Simulation summary

Co2TiGa in Fm-3m, (111) surface, ending in half a plane of Co over Ti by r2SCAN -> work function 3.74 eV
orthorhombic Sc4MgIn3(221) in Pmma by r2SCAN+rVV10 -> work function 3.91 eV
tetragonal Sc2SiS(100) in I4_1/amd by r2SCAN -> work function 4.08 eV
ε-Fe2N-type W2C(0001), top layer C, then 3 W by r2SCAN -> work function 5.79 eV; vs experimental value: W2C (phase not stated): work function = 4.58 eV (thermionic emission)
hexagonal Sr2Zn6Ga3(10-10) in P-62m, t_film = 6.7 Å by PBEsol -> work function 3.43 eV
orthorhombic Zr2Sn(001) in Pnma, top layer Zr, then Sn by r2SCAN -> work function 3.25 eV
rhombohedral MoB3(0001) in R-3m, top layer a half-occupied layer of Mo, then 3 B by r2SCAN -> work function 2.60 eV
orthorhombic Ba4ZnO(130) in Immm by r2SCAN -> work function 2.42 eV
hexagonal Tb5Si3B(0001) in P6_3/mcm, top layer Tb2B, then Tb3Si3 by r2SCAN -> work function 2.17 eV
tetragonal PrIrP(112) in I4_1md, top layer Ir, then Pr by r2SCAN -> work function 3.64 eV
rhombohedral NiCu3(10-11) in R-3m, top layer Cu, then Cu and Ni by r2SCAN -> work function 4.65 eV
LaAu2ZnAl, film with its surfaces parallel to the (100) planes, ~8 Å thick by PBEsol -> work function 3.75 eV